Calculated properties

Task: estimate the HSE result for Ba2MgMo4O10(SeO3)4 (P1, #1).
Answer: theoretical energy gap 2.22 eV